Q: What does r2SCAN give for W2AcYN6 (C2/c)?
A: The me* at 24° from c is 1.9 m_e, the electron m* (∥ b) is 3.3 m_e and the electron effective mass me* at 7° to [101] is 3.5 m_e.

Task: estimate the r2SCAN result for IrPuMg2O8 (Cmmm).
Answer: conduction-band effective mass along c 0.93 m_e and electron effective mass me* along the a direction 33 m_e

Q: What does r2SCAN+rVV10 give for CdNaK2Cl5 (Cmc21)?
A: The electron effective mass me* along the a direction is 0.43 m_e, the electron m* (∥ b) is 0.58 m_e and the conduction-band effective mass along c is 0.59 m_e.